NbCoBC (P4/nmm) | GGA-PBE | cell volume (Z = 2) 78.56 Å³
triclinic PbAuF$_{8}$ (P$\bar{1}$) | r²SCAN | cell volume (Z = 2) 293.4 Å³
tetragonal PdPb$_{2}$ (I4/mcm) | r²SCAN | cell volume 284.6 Å³ | number of atoms in the cell 12
MgHfO3 (Cmce) | SevenNet-0 (machine-learned potential) | cell volume 494.0 Å³ | number of atoms in the cell 40
diamond-cubic Ge | GFN1-xTB (tight binding) | cell volume (8 atoms) 195.0 Å³
cubic ScTiZnGa (F$\bar{4}$3m) | r²SCAN | cell volume (16 atoms) 272.5 Å³
orthorhombic BaMg$_{2}$AuAg (Fmm2) | DFT-LDA | cell volume 481.1 Å³ | number of formula units Z 4 | volume per atom 24.05 Å³
triclinic LiMg$_{3}$InTeSe$_{4}$ (P1) | r2SCAN+rVV10 | cell volume (Z = 1) 273.3 Å³